Cs2NaCeF6 (space group Fm-3m) was studied in r2SCAN+U, where its magnetisation equals 0.060 T. LiTlRu2O8 (space group R-3) was studied in DFT (r2SCAN), where its magnetisation equals 0.13 T and its spin polarisation at Fermi level equals 100 %.